Calculated properties

r2SCAN meta-GGA gives LiSbO3 (space group Pnna) (remark: without LO-TO splitting) a top optical phonon of 783 cm-1.